First-principles data

compound; symmetry; method; remark; result
hexagonal Al₃TiC₃; P6₃/mmc; r²SCAN; -; "crystal density 3.58 g cm⁻³; formation energy with respect to competing phases 58 meV per atom; cohesion energy 5.84 eV per atom; DOS at EF 0.20 per eV per atom"
rhombohedral Fe₆MoTi₂; R3̄m; r²SCAN; -; "crystal density 7.37 g cm⁻³; formation energy with respect to competing phases 84 meV per atom; cohesion energy 4.84 eV per atom; DOS at EF 0.70 per eV per atom"
Tm4B3C4; P-1; r²SCAN; -; crystal density 8.84 g cm⁻³
monoclinic Mn₂La₂CSi₂; C2/m; GGA-PBEsol; -; "crystal density 6.197 g cm⁻³; average distance from each atom to its closest neighbor 2.203 angstrom; cell length a 11.02 angstrom; b-axis lattice constant 4.032 angstrom; c 7.194 angstrom; cell angle beta (conventional cell) 130.2 °"
Ni2GaS3; Cc; r²SCAN; -; crystal density 4.43 g cm⁻³
orthorhombic Cd₅Au₄Rb₂; Fmmm; r²SCAN; -; "crystal density 8.33 g cm⁻³; formation energy with respect to competing phases 37 meV per atom; cohesion energy 2.10 eV per atom; DOS at EF 0.27 per eV per atom"
cubic ordered RuGe₀.₁₂₅Si₀.₈₇₅; Pm3̄m; GGA-PBEsol; -; "crystal density 8.97 g cm⁻³; formation energy with respect to competing phases 11 meV per atom; DOS at EF 0.14 per eV per atom"
amorphous aluminum yttrium silicon oxide (Y/(Al+Y+Si) = 0.31, Si/(Al+Y+Si) = 0.15); -; r2SCAN+rVV10; a learned potential made the glass; "mass per unit volume 3.766 g cm⁻³; Young's modulus 123.969 GPa; mean cation coordination number 5.081; bond length averaged over all bonds 1.994 angstrom; formation energy E_f -3.402 eV per atom"
AgCu2SnF8; C2/m; r²SCAN; -; crystal density 4.97 g cm⁻³
rhombohedral Ti₃C₂O₂; R3̄m; r²SCAN; -; "crystal density 4.37 g cm⁻³; formation energy with respect to competing phases 138 meV per atom; cohesion energy 6.87 eV per atom; DOS at EF 0.10 per eV per atom"
MgCuSn; F-43m; GGA-PBEsol; -; "crystal density 5.89 g cm⁻³; DOS at EF 0.33 per eV per atom"
ScMgNi5; R3m; r²SCAN; -; "crystal density 6.73 g cm⁻³; formation energy with respect to competing phases 39 meV per atom; cohesion energy 4.43 eV per atom; DOS at EF 0.74 per eV per atom"
AuZn2Bi; Cm; r2SCAN+rVV10; -; "crystal density 11.06 g cm⁻³; formation energy with respect to competing phases 20 meV per atom; cohesion energy 2.56 eV per atom; DOS at EF 0.23 per eV per atom"
tetragonal Bi₂NiGd; P4/nmm; GGA-PBEsol; -; "crystal density 11.22 g cm⁻³; average distance from each atom to its closest neighbor 2.883 angstrom; cell length a 4.488 angstrom; c 9.312 angstrom; mean first-shell distance ⟨R⟩ for the Bi site 3.072 angstrom"
tetragonal PtWTaTi; P4mm; r²SCAN; -; "crystal density 15.55 g cm⁻³; average distance from each atom to its closest neighbor 2.746 angstrom; cell length a 3.235 angstrom; c 6.203 angstrom; mean Pt-site bond distance (CN = 8) 2.786 angstrom"
cubic RhAgRb₂F₆; Fm3̄m; r²SCAN; -; "crystal density 5.040 g cm⁻³; average distance from each atom to its closest neighbor 2.244 angstrom; cell length a 8.677 angstrom; mean Rb-site bond distance (CN = 12) 3.073 angstrom"
monoclinic Pd₅Ni₅Co₂; C2/m; r²SCAN; -; crystal density 10.4 g cm⁻³
LaMg2MnGaP4; Pnma; r2SCAN+rVV10; -; "crystal density 3.62 g cm⁻³; formation energy with respect to competing phases 108 meV per atom; cohesion energy 3.99 eV per atom"
amorphous lanthanum tantalum bismuth tellurium oxide (La/(La+Ta+Bi+Te) = 0.17, Ta/(La+Ta+Bi+Te) = 0.13, Bi/(La+Ta+Bi+Te) = 0.12); -; r2SCAN+rVV10; a learned potential made the glass; "mass per unit volume 6.297 g cm⁻³; Young's modulus 52.259 GPa; mean cation coordination number 4.930; bond length averaged over all bonds 2.155 angstrom; formation energy E_f -1.872 eV per atom"
a-Se-Ge-Ga-Te (25 at.% Ge, 19 at.% Ga and 10 at.% Te, balance Se); -; r2SCAN+rVV10; a learned potential made the glass; volumetric mass density 4.87 g cm⁻³
amorphous Si58Y31Al11 oxide; -; a learned potential; -; "density (d) 3.233 g cm⁻³; total atomic number density 72.000 atoms/nm³; mean cation coordination number 4.800"
hexagonal AlIrU; P6̄2m; r²SCAN; -; "crystal density 13.34 g cm⁻³; formation energy with respect to competing phases -77 meV per atom; cohesion energy 6.20 eV per atom; DOS at EF 0.60 per eV per atom"
Ba8HgN4; R-3m; r2SCAN+rVV10; -; "crystal density 5.12 g cm⁻³; formation energy with respect to competing phases 45 meV per atom; cohesion energy 3.51 eV per atom; DOS at EF 0.25 per eV per atom"
rhombohedral InMg₃N₃; R3m; r²SCAN; -; "crystal density 4.05 g cm⁻³; formation energy with respect to competing phases 51 meV per atom; cohesion energy 3.76 eV per atom"